With HSE06, we obtain for a (10-10) slab of trigonal Ge2Si (#164) (H-terminated 13.7 Å slab) a surface electron affinity χ of 3.38 eV. Calculations on the (10-12) surface of FePtSbO6 (P-31c) (ending in 2 O over 2 O and PtSb, from the bulk band edges) with r2SCAN+U yield a surface electron affinity χ of 5.51 eV. With rVV10, we obtain for an ultrathin sheet of rhombohedral MoSSe (#160) (2-layer-thick film) (remark: doubtful) a surface electron affinity χ of 3.92 eV. Calculations on a (100) slab of tetragonal VTa9O25 (#82) (terminated by O over Ta (out of TaO), O (out of TaO2), a half layer of O, TaO (out of TaO2), O (out of TaO) and O, from the bulk band edges) with HSE06 yield a surface electron affinity χ of 2.65 eV. Calculations on a (01-1) slab of triclinic Ba2UO10P2 (#2) (terminated by O over 2 O, from the bulk band edges) with r²SCAN yield a surface electron affinity χ of 4.36 eV. Calculations on a (001) slab of orthorhombic SnSrBa (#62) (terminated by Ba over Sn, from the bulk band edges) with r²SCAN yield a surface electron affinity χ of 1.90 eV. With r2SCAN+rVV10, we obtain for a (001) slab of orthorhombic BaTeSe3 (#62) (terminated by Se over Ba, from the bulk band edges) a surface electron affinity χ of 3.36 eV. With HISS, we obtain for a (010) slab of orthorhombic GaInPAs (#25) (6.1 Å thick layer) a surface electron affinity χ of 4.67 eV. With HSE06, we obtain for a (01-11) slab of trigonal CoBaO2 (#152) (terminated by a half layer of O over a half layer of Ba, a half layer of O and Co, from the bulk band edges) a surface electron affinity χ of 1.28 eV. Calculations on a (100) slab of orthorhombic barium trisulfide (BaS3) (#41) (3.4 Å thick layer) with HSE06 yield a surface electron affinity χ of 2.58 eV. Calculations on a (11-23) slab of rhombohedral Ir3LaSi7 (#167) (terminated by Si over Si and 2 Si, from the bulk band edges) with r²SCAN yield a surface electron affinity χ of 4.04 eV. Calculations on a (001) slab of tetragonal Pb2CsCl5 (terminated by a half layer of Cs over 2 Cl, from the bulk band edges) with r2SCAN+rVV10 yield a surface electron affinity χ of 1.32 eV. With GGA-PBEsol, we obtain for a (100) slab of eta-uranyl oxide (5.2 Å thick layer) a surface electron affinity χ of 5.76 eV. Calculations on the (110) surface of Ag3InAl2Se6 (I-4) (ending in Se over Ag3Al3Se4, from the bulk band edges) with HSE06 yield a surface electron affinity χ of 4.48 eV.